Calculated properties

Mg8Pt4Pd2ZnAu (P2/m, no. 10) by PET-MAD-S 1.6 (machine-learned potential) => conventional cell volume 255.3 Å³, number of formula units Z 1
TlMnCrO4 (Pmmn, no. 59) by r2SCAN+rVV10 => conventional cell volume (28 atoms) 375.5 Å³
TaVS5 (I4mm, no. 107) by r²SCAN => conventional cell volume (Z = 2) 440.5 Å³
Ir2CuAl4 (R-3m, no. 166) by PET-OMAD-S (machine-learned potential) => conventional cell volume (hexagonal axes) 305.6 Å³, number of formula units Z 3
Bi16MnSn15O56 (P-1, no. 2) by r²SCAN => conventional cell volume 1206 Å³, number of atoms in the cell 88, volume per atom 13.71 Å³
Ru4CuAg3 (R-3m, no. 166) by GGA-PBEsol => conventional cell volume (hexagonal axes, Z = 3) 342.7 Å³
Ga2AlSb3 (Imm2, no. 44) by GGA-PBE => conventional cell volume 361.3 Å³, number of formula units Z 2
NbO (Pm-3m, no. 221) by GGA-PBEsol => conventional cell volume 73.67 Å³, number of atoms in the cell 6, volume per atom 12.28 Å³
CdGeAs2 (Aem2, no. 39) by PET-OMAD-S (machine-learned potential) => conventional cell volume (Z = 8) 805.8 Å³, volume per atom 25.18 Å³
LiNbO3-type MgTiO3 (R3c, no. 161) by LDA+U => conventional cell volume (hexagonal axes, 30 atoms) 301.5 Å³
Y6RuO12 (R-3, no. 148) by r²SCAN => conventional cell volume (hexagonal axes) 765.5 Å³, number of formula units Z 3, volume per atom 13.43 Å³
CuMgNiCoSe4 (P3m1, no. 156) by r2SCAN+rVV10 => conventional cell volume (Z = 1) 140.1 Å³, volume per atom 17.51 Å³